DFT results

Formula	Space group	Theory	G [GPa]	Elastic modulus [GPa]
Hf2TiN3	I4/mmm	DFT (r2SCAN)	170	422